Simulation summary

Crystal, Space group, Functional, Volume of the unit cell [Å³], Number of formula units Z
In₂Mo₅O₁₀, C2/m, r²SCAN, 391.0, 2